DFT results

compound, space group, method, result
Ti₃FeNi₁₂, "P6̄m2, #187", r²SCAN, modulus of rigidity (G) 100 GPa; modulus of elasticity in tension 259 GPa
Gd₂H₄S, "R3̄m, #166", r²SCAN, modulus of rigidity (G) 61.8 GPa; modulus of elasticity in tension 150 GPa; transverse contraction ratio 0.21; volumetric mass density 6.73 g/cc; bulk modulus 87.5 GPa; universal anisotropy 0.33
BaWC₂, "Pnma, #62", r²SCAN, modulus of rigidity (G) 41 GPa; modulus of elasticity in tension 105 GPa
SmNi₉In₂, "P4/mbm, #127", r²SCAN, modulus of rigidity (G) 68.7 GPa; modulus of elasticity in tension 179 GPa; transverse contraction ratio 0.31; volumetric mass density 9.30 g/cc; bulk modulus 154 GPa; universal anisotropy 0.12
MnFe₁₄Al, "Cmmm, #65", r²SCAN, modulus of rigidity (G) 62 GPa
V₂W₃Cr₄, "P3̄m1, #164", r²SCAN, modulus of rigidity (G) 110 GPa; modulus of elasticity in tension 277 GPa; transverse contraction ratio 0.26; volumetric mass density 11.8 g/cc; bulk modulus 190 GPa; universal anisotropy 0.38
Mn₇O₁₂, "Im3̄, #204", r2SCAN+U, modulus of rigidity (G) 89.9 GPa; modulus of elasticity in tension 236 GPa; transverse contraction ratio 0.31; volumetric mass density 5.03 g/cc; bulk modulus 207 GPa; universal anisotropy 0.00
Ta₅CrFe₄, "P4/mmm, #123", r²SCAN, modulus of rigidity (G) 88.8 GPa; modulus of elasticity in tension 234 GPa; transverse contraction ratio 0.32; volumetric mass density 13.6 g/cc; bulk modulus 214 GPa; universal anisotropy 0.11
Sc5GeS5, C2/m, r²SCAN, modulus of rigidity (G) 58 GPa; modulus of elasticity in tension 142 GPa
AgCrF₇, "C2/m, #12", r2SCAN+U+rVV10, modulus of rigidity (G) 6 GPa; modulus of elasticity in tension 17 GPa
Chevrel-phase DyMo₆S₈, -, r²SCAN, modulus of rigidity (G) 47.8 GPa; modulus of elasticity in tension 123 GPa; transverse contraction ratio 0.29; volumetric mass density 6.07 g/cc; bulk modulus 91.7 GPa; universal anisotropy 1.2
ZrNbSb, "I4/mmm, #139", r²SCAN, modulus of rigidity (G) 42.8 GPa; modulus of elasticity in tension 116 GPa; transverse contraction ratio 0.35; volumetric mass density 7.99 g/cc; bulk modulus 132 GPa; universal anisotropy 4.2
SnGeTe₂, "Pm, #6", r2SCAN+rVV10, modulus of rigidity (G) 23.0 GPa; modulus of elasticity in tension 56.7 GPa; transverse contraction ratio 0.23; volumetric mass density 6.15 g/cc; bulk modulus 33.8 GPa; universal anisotropy 2.9
La₅ON₄, "Immm, #71", r²SCAN, modulus of rigidity (G) 69.4 GPa; modulus of elasticity in tension 177 GPa; transverse contraction ratio 0.28; volumetric mass density 6.95 g/cc; bulk modulus 131 GPa; universal anisotropy 0.01
LaCoSiN, "P4/nmm, #129", r²SCAN, modulus of rigidity (G) 87 GPa; modulus of elasticity in tension 220 GPa
Mg₃Pd₄Sb, "R3̄m, #166", r²SCAN, modulus of rigidity (G) 39.5 GPa; modulus of elasticity in tension 106 GPa; transverse contraction ratio 0.34; volumetric mass density 7.87 g/cc; bulk modulus 112 GPa; universal anisotropy 1.8